r2SCAN predicts that SiSn (Imm2, No. 44) has a cell volume V of 228.8 Å³ and a number of formula units Z of 4.